Simulation summary

SrCo3(PO4)3 (space group Imma) / r²SCAN+U / entropy of lattice vibrations at 50 K 15 J/(mol K) / entropy of lattice vibrations at 100 K 72 J/(mol K) / entropy of lattice vibrations at 200 K 201 J/(mol K) / entropy of lattice vibrations at 298 K 315 J/(mol K) / entropy of lattice vibrations at 600 K 576 J/(mol K) / entropy of lattice vibrations at 1000 K 798 J/(mol K)